First-principles data

1. VP$_4$ (vanadium phosphide) [C2/m, no. 12]: DFT-r2SCAN energy above the hull (EAH) 50 meV atom⁻¹, E$_{coh}$ 4.04 eV atom⁻¹, total DOS at the Fermi energy 0.35 per eV per atom, unrenormalised electronic heat capacity coefficient 4.15 mJ/(mol K²), density 3.63 g/cc
2. amorphous 57.1TiO$_2$–33SiO$_2$–9.9La$_2$O$_3$ (mol%): r2SCAN+rVV10 (remark: a learned potential made the glass) vibrational contribution to the entropy at room temperature 2.12 k_B per atom, zero-point energy 80.4 meV atom⁻¹